Simulation summary

formula & space group & functional & result \\
\hline
TiTaRhAu & P4mm & r²SCAN & energy above hull 73 meV/atom; cohesive energy 5.85 eV/atom; states at Fermi level 0.48 per eV per atom; unenhanced Sommerfeld coefficient 4.56 mJ/(mol K²); density 13.45 g/cm³; formation energy with spin-orbit coupling -0.497 eV/atom \\
monoclinic Pr$_2$Cu$_2$Cd & C2/m & r²SCAN & energy above hull 3 meV/atom; states at Fermi level 0.80 per eV per atom; unenhanced Sommerfeld coefficient 9.45 mJ/(mol K²); density 7.39 g/cm³ \\